Computed values

DFT-HSE06 run on vanadomalayaite (VCaSiO5) finished: magnitude of the largest V magnetic moment within atomic spheres = 0.78 μ_B
r2SCAN + SOC run on PbFCl-type lanthanum fluorosulfide finished: intrinsic Seebeck coefficient at 900 K = -576 uV/K
HSE06 + SOC run on In3SiF7 in Cm, holes finished: thermopower S with 1e+18 carriers/cm³ at 300 K = 639 uV/K, thermopower S with 1e+19 carriers/cm³ at 300 K = 441 uV/K, thermopower S with 1e+20 carriers/cm³ at 300 K = 243 uV/K, thermopower S with 1e+21 carriers/cm³ at 300 K = 63 uV/K
DFT-r2SCAN run on AlMg2 in Cmcm finished: shortest Mg–Al distance = 2.93 angstrom